Computed values

CdCl2-type NiI$_{2}$ [No. 166] | DFT (LDA) (remark: not the ground state) | unit cell volume (hexagonal axes) 246.4 Å³ | number of formula units Z 3
HfTaO$_{4}$ [No. 129] | DFT (PBEsol) | unit cell volume (12 atoms) 124.2 Å³